Computed values

| crystal | space group | method | remark | result |
|---|---|---|---|---|
| inverse perovskite Ba₃SiO | - | HSE06 | - | unit cell volume (Z = 4) 615.8 Å³ |
| Gd₄C₂H₂Se | P6₃/mmc, hexagonal | r²SCAN | - | cell volume V (Z = 2) 314.8 Å³ |
| Cr-Cu compound CrCu₂ | I4/mmm, tetragonal | optB88-vdW | not the ground state; doubtful | cell volume 70.32 Å³; number of formula units Z 2 |
| TiVO₃ (titanium vanadium oxide) | R3c, rhombohedral | r²SCAN | doubtful | unit cell volume (hexagonal axes, 30 atoms) 310.1 Å³; volume per atom 10.34 Å³ |
| Ba8PdPtAg2 | P2/m | r²SCAN | - | unit cell volume (12 atoms) 576.2 Å³ |
| ZnAlAsS | R3m, rhombohedral | r²SCAN | - | volume of the unit cell (hexagonal axes) 255.0 Å³; number of formula units Z 3 |
| Y2O2BrCl | P4mm | PBE | - | cell volume V (6 atoms) 128.0 Å³ |
| Co2B | I4/mcm | r2SCAN+rVV10 | - | volume of the unit cell (Z = 4) 102.5 Å³; volume per atom 8.540 Å³ |
| Ta-Ru-Co compound Ta₂Ru₇Co | P3m1, trigonal | HSE06 | doubtful | conventional cell volume (10 atoms) 141.4 Å³; volume per atom 14.14 Å³ |
| Ca-Mg-Au-In compound CaMgAu₂In₂ | P3̄m1, trigonal | PBEsol | - | unit-cell volume 130.0 Å³; number of formula units Z 1 |
| ordered SnSe₀.₅S₁.₅ | R3̄m, rhombohedral | r²SCAN | - | unit cell volume (hexagonal axes, 36 atoms) 884.2 Å³ |
| CaSnTe₂ (calcium tin telluride) | R3̄m, rhombohedral | r2SCAN+rVV10 | - | conventional cell volume (hexagonal axes) 388.3 Å³; number of formula units Z 3 |
| FePO₄ | Cc, monoclinic | r2SCAN+U | - | volume of the unit cell (Z = 4) 403.9 Å³ |
| Cs5AgTe2Se | Cccm | r²SCAN | - | cell volume V 1894 Å³; number of formula units Z 4; volume per atom 52.61 Å³ |
| cubic SrTiO₃ | - | PBEsol | - | unit cell volume (Z = 1) 59.27 Å³; volume per atom 11.85 Å³ |
| PbSc₂Se₄ (lead scandium selenide) | R3̄m, rhombohedral | r²SCAN | - | conventional cell volume (hexagonal axes, 21 atoms) 554.0 Å³; volume per atom 26.38 Å³ |
| Al2Ti5N3 | R-3m | r²SCAN | - | conventional cell volume (hexagonal axes, 30 atoms) 370.2 Å³ |
| Ca₂ScSbO₆ | P2₁/c, monoclinic | r2SCAN+D3(BJ)-ATM | - | volume of the conventional unit cell 241.5 Å³; number of formula units Z 2 |
| Zr2Ru | P-3m1 | r²SCAN | - | volume of the unit cell 112.7 Å³; number of atoms in the cell 6; volume per atom 18.78 Å³ |
| Ba-La compound Ba₃La | P4/mmm, tetragonal | WC | - | unit cell volume 186.8 Å³; number of atoms in the cell 4; volume per atom 46.71 Å³ |
| CrF₅ (chromium fluoride) | Pbcm, orthorhombic | r2SCAN+U+rVV10 | - | conventional cell volume (Z = 4) 308.6 Å³ |
| CdI (cadmium iodide) | C2/m, monoclinic | r2SCAN+D4 | - | unit cell volume (16 atoms) 584.5 Å³ |
| Ti-Pd compound TiPd₂ | I4/mmm, tetragonal | r²SCAN | - | conventional cell volume 91.44 Å³; number of atoms in the cell 6 |
| In₂SnSe (indium tin selenide) | P3̄m1, trigonal | r2SCAN+rVV10 | - | volume of the conventional unit cell 241.2 Å³; number of formula units Z 2 |